Calculated properties

formula, space group, theory, unit cell volume (Z = 2) [Å³]
In4N5Y, I-4m2, TM, 322.7